DFT results

DFT (PBEsol) predicts that Y2LuGaN in P4/mmm has a lowest optical phonon at the zone centre (negative if imaginary) of 92.46 cm⁻¹.
r2SCAN meta-GGA predicts that SrBi2O4 in C2/m has a lowest optical phonon at the zone centre (negative if imaginary) of 61.62 cm⁻¹, a mean electronic relative permittivity of 4.437 and a long-wavelength refractive index (mean over directions) of 2.106.
rVV10 predicts that TaVMoS6 in P3m1 has a lowest optical phonon at the zone centre (negative if imaginary) of 21.78 cm⁻¹.
PET-MAD-S 1.6 (machine-learned potential) gives VGeP in P4/nmm (at the lattice parameters of TaGeP) a lowest optical phonon at the zone centre (negative if imaginary) of 79.65 cm⁻¹.
rVV10 gives TeAsBr in P63mc a lowest optical phonon at the zone centre (negative if imaginary) of 25.30 cm⁻¹.
r2SCAN meta-GGA gives InGa3P2As2 in R3m a lowest optical phonon at the zone centre (negative if imaginary) of 44.80 cm⁻¹, a mean lattice thermal conductivity at 300 K of 20.48 W/(m K), a lattice thermal conductivity across the c axis at 300 K of 23.27 W/(m K) and a mean lattice thermal conductivity at 300 K with a single isotope of each element of 20.83 W/(m K).
DFT (PBEsol) gives CaSc2O4 (calcium scandate) in Fd-3m a lowest optical phonon at the zone centre (negative if imaginary) of 152.4 cm⁻¹, a mean electronic relative permittivity of 4.114, a mean lattice thermal conductivity at 300 K of 12.96 W/(m K), a mean lattice thermal conductivity at 300 K with a single isotope of each element of 13.01 W/(m K), a long-wavelength refractive index (mean over directions) of 2.028 and a birefringence (extraordinary less ordinary index) of 0.000.
PET-OMat-S (machine-learned potential) gives LaNiBi in F-43m (+3.6% shear strain between [001] and [110]) a lowest optical phonon at the zone centre (negative if imaginary) of 105.5 cm⁻¹.
r2SCAN meta-GGA predicts that BaLaNi2Bi2 in P-3m1 has a lowest optical phonon at the zone centre (negative if imaginary) of 43.31 cm⁻¹.
r2SCAN+D4 gives KCuCl2 in I-42d (-1.5% biaxial strain parallel to (001)) a lowest optical phonon at the zone centre (negative if imaginary) of 46.41 cm⁻¹, a mean electronic relative permittivity of 3.162 and a long-wavelength refractive index (mean over directions) of 1.778.
r2SCAN meta-GGA predicts that MoSi2-type Zr2Pd (strained +3% in shear between [110] and [001]) has a lowest optical phonon at the zone centre (negative if imaginary) of 109.3 cm⁻¹.
DFT (PBEsol) predicts that 1T-palladium diselenide ([0001] axis strained uniaxially by +1%) has a lowest optical phonon at the zone centre (negative if imaginary) of 111.5 cm⁻¹.
PET-OMat-S (machine-learned potential) gives Mg3Y3RhSi2 in P-62m a lowest optical phonon at the zone centre (negative if imaginary) of 110.6 cm⁻¹.
r2SCAN meta-GGA predicts that ZnGa2GeN4 in Pm has a lowest optical phonon at the zone centre (negative if imaginary) of 127.9 cm⁻¹, a mean electronic relative permittivity of 5.645 and a long-wavelength refractive index (mean over directions) of 2.376.
DFT (PBEsol) predicts that ordered Mg0.25Zn0.75O in P-4m2 has a lowest optical phonon at the zone centre (negative if imaginary) of 99.72 cm⁻¹, a mean lattice thermal conductivity at 300 K of 31.96 W/(m K), a lattice thermal conductivity across the c axis at 300 K of 34.60 W/(m K), a lattice thermal conductivity along the c axis at 300 K of 26.68 W/(m K) and a mean lattice thermal conductivity at 300 K with a single isotope of each element of 34.47 W/(m K).
r2SCAN+D3(BJ) gives CsTaOI3Br in P1 a lowest optical phonon at the zone centre (negative if imaginary) of 37.76 cm⁻¹, a mean electronic relative permittivity of 4.633 and a long-wavelength refractive index (mean over directions) of 2.152.
r2SCAN meta-GGA predicts that Ba2SbBr in P4/mmm has a lowest optical phonon at the zone centre (negative if imaginary) of 34.88 cm⁻¹.
PET-OMat-S (machine-learned potential) predicts that YHfGe in P4/nmm has a lowest optical phonon at the zone centre (negative if imaginary) of 98.62 cm⁻¹.
rVV10 gives Ti3S3Se2Te in R3 (at 1.5 gigapascals) a lowest optical phonon at the zone centre (negative if imaginary) of 98.78 cm⁻¹.
r2SCAN meta-GGA predicts that RbIn2TlSe4 in P-6m2 has a lowest optical phonon at the zone centre (negative if imaginary) of 33.09 cm⁻¹, a mean electronic relative permittivity of 7.685 and a long-wavelength refractive index (mean over directions) of 2.772.
PET-OMAD-S (machine-learned potential) gives ordered Cs1.5Rb0.5Te in P-4m2 a lowest optical phonon at the zone centre (negative if imaginary) of 38.08 cm⁻¹.
HSE06 hybrid DFT gives Nb5Fe in P4/mmm (+0.8% biaxial strain parallel to (001)) a lowest optical phonon at the zone centre (negative if imaginary) of 35.62 cm⁻¹.
DFT (PBEsol) gives Ir3Li in P4/mmm a lowest optical phonon at the zone centre (negative if imaginary) of 110.6 cm⁻¹, a resistivity from phonons at 300 K (in the basal plane) of 8.669 μΩ cm, a resistivity from phonons at 300 K (along c) of 12.24 μΩ cm, an electron-phonon coupling constant λ of 0.333 and an electrons' mean free path at 300 K of 8.195 nm.
r2SCAN meta-GGA predicts that CdSc3N in Pm-3m has a lowest optical phonon at the zone centre (negative if imaginary) of 140.3 cm⁻¹.